Simulation summary

We ran r²SCAN+rVV10 shifted to the HSE06 gap on UFrSe3 (space group Pm-3m) and found that its refractive index at long wavelengths is 3.17, its electronic permittivity is 10.1, its refractive index at 589 nm is 2.40, its onset of direct absorption at 1 per μm is 1.09 eV, its theoretical onset above band gap is 0.08 eV and its onset of direct absorption at 10 per μm is 1.20 eV. We ran HSE06 on orthopyroxene MnGeO3 and found that its theoretical band gap is 2.81 eV.